DFT results

DFT-r2SCAN predicts that orthorhombic Rb2TcOF4 (Cmcm, orthorhombic) has a unit cell volume (32 atoms) of 603.5 Å³.

r2SCANh predicts that AcTe (Fm-3m) has a cell volume V of 300.2 Å³ and a number of formula units Z of 4.